Crystal	Space group	Method	Result
CdRuNi2C	#123	MACE-MPA-0 (machine-learned potential)	conventional cell volume 61.34 Å³; number of formula units Z 1
Sc2ZnS	#194	DFT (r2SCAN)	conventional cell volume (8 atoms) 154.7 Å³